First-principles data

Crystal, Symmetry, Case, Theory, Remark, r2SCAN dissociative adsorption energy of NH3 (adjacent fragments) [eV]
Y3TaN4, No. 12, (31-1)-oriented surface, DFT-r2SCAN, "on (31−1), N next to Y, H to N", -0.85